We ran r2SCAN meta-GGA on HgBaGe2O6 (space group #14) and found that its density is 5.56 g/cm³, its energy above competing phases is 81 meV/atom and its cohesive energy is 4.54 eV/atom.

When PdHBr6 (space group #12) is calculated with HSE06+D3(BJ), the density of states within about 0.2 eV of the Fermi level is 0.360 states/eV per atom.

We ran r2SCAN meta-GGA on AlSc3 (space group #194) and found that its shear modulus is 45.0 GPa, its Young's modulus is 111 GPa, its Poisson ratio is 0.23, its density is 3.08 g/cm³, its hydrostatic bulk modulus is 68.9 GPa and its universal anisotropy index is 0.06.

When MnAg3Se4 (space group I-42m) (no spin) is calculated with DFT (PBEsol), the volume is 23 Å³/atom.

When Pd4HfMg3 (space group #123) is calculated with BLYP, the density of states within about 0.2 eV of the Fermi level is 0.494 states/eV per atom.

When Cd3Mg2SSe4 (space group #160) is calculated with TASK, the calculated smallest direct gap is 2.619 eV.

When BiTaLi2O6 (space group #146) (under biaxial strain of +1.5% in the (0001) plane) is calculated with r2SCAN+rVV10, the energy relative to the unstrained cell is 3.422 meV/atom and the mean in-plane stress, positive in tension is 3.294 GPa.

When MgTa2B6 (space group P6/mmm) is calculated with r2SCAN meta-GGA, the states at the Fermi level is 0.15 per eV per atom.